Computed values

According to DFT (r2SCAN), Ba₆CaNi₂W₃O₁₈ in P3̄m1, #164 has a volume of the unit cell (30 atoms) of 411.0 Å³. According to DFT (r2SCAN), Pt₇Cu₂ in P3̄1m, #162 has a volume of the conventional unit cell (9 atoms) of 131.1 Å³. At the DFT (PBE) level, ZnHfSb₂ in R3m, #160 shows a conventional cell volume (hexagonal axes) of 385.8 Å³ and a number of atoms in the cell of 12. According to Stillinger-Weber (force field), Hg₂STe in R3m, #160 has a unit cell volume (hexagonal axes, 12 atoms) of 348.2 Å³ and a volume per atom of 29.01 Å³. According to DFT (r2SCAN), Pd₄Ni₂Pt₃ in Fmm2, #42 (remark: doubtful) has a cell volume V of 512.8 Å³ and a number of formula units Z of 4. At the PBE+D3 level, TbInO3 in P63cm shows a conventional cell volume of 428.4 Å³ and a number of formula units Z of 6. At the DFT (PBEsol) level, LaEu2Al6Ge6 in P-31m shows a unit cell volume of 323.5 Å³ and a number of formula units Z of 1. At the MACE-MPA-0 (machine-learned potential) level, Hf₂ZrVN₄ in Pmmm, #47 shows a unit cell volume of 89.85 Å³ and a number of atoms in the cell of 8. At the DFT (r2SCAN) level, LiCuCdGeS₄ in Pc, #7 shows a unit cell volume (Z = 2) of 330.9 Å³. According to DFT (PBEsol), InGaAl₂SeS₅ in Pm, #6 has a cell volume (10 atoms) of 233.9 Å³ and a volume per atom of 23.39 Å³. At the r²SCAN+D3(BJ) level, Sb₂S₂Se in R3m, #160 shows a unit cell volume (hexagonal axes) of 375.6 Å³, a number of atoms in the cell of 15 and a volume per atom of 25.04 Å³. According to DFT (r2SCAN), Ti₅CrSb₂ in I4/mcm, #140 has a volume of the unit cell (Z = 4) of 567.4 Å³. According to DFT (r2SCAN), NaSr2O6At in Fm-3m has a cell volume V of 568.7 Å³ and a number of formula units Z of 4. According to DFT (PBEsol), Cu₂SiSe₃ in Cmc2₁, #36 has a volume of the unit cell (Z = 4) of 486.1 Å³ and a volume per atom of 20.26 Å³. At the DFT (r2SCAN) level, PbF3 in R-3 shows a unit cell volume (hexagonal axes, Z = 6) of 437.3 Å³. According to r²SCAN+SOC, Cu₂ZnSnS₄ in Pmc2₁, #26 has a cell volume of 318.7 Å³ and a number of formula units Z of 2. According to rev-vdW-DF2, Sn2SeTe in P4mm has a volume of the conventional unit cell (4 atoms) of 109.3 Å³. At the SevenNet-0+D3(BJ) (machine-learned potential) level, Ga₂AsSb in Pmm2, #25 shows a unit-cell volume of 306.7 Å³ and a number of atoms in the cell of 12. At the DFT (PBEsol) level, Pb₄GeSn₃ in Cm, #8 shows a cell volume of 582.1 Å³ and a number of formula units Z of 2. At the DFT (PBEsol) level, HfNbO4 in Pc shows a volume of the conventional unit cell (12 atoms) of 131.7 Å³. At the revTPSS level, CaBr₂ in Fm3̄m, #225 shows a cell volume of 365.3 Å³, a number of formula units Z of 4 and a volume per atom of 30.44 Å³. At the PET-OMat-S (machine-learned potential) level, orthorhombic perovskite BaCeO₃ in Pnma, #62 shows a unit cell volume of 350.7 Å³ and a number of formula units Z of 4. At the DFT (r2SCAN) level, BaNi₂Si in P6₃/mmc, #194 shows a unit-cell volume of 157.8 Å³, a number of formula units Z of 2 and a volume per atom of 19.72 Å³. At the DFT (r2SCAN) level, Co₃RhIr₂ in P2₁/m, #11 shows a conventional cell volume of 154.1 Å³, a number of formula units Z of 2 and a volume per atom of 12.84 Å³.